Formula  Symmetry  Theory  Volume of the unit cell [Å³]  Number of atoms in the cell
Pt4Te7  #156  r2SCAN+rVV10  296.6  11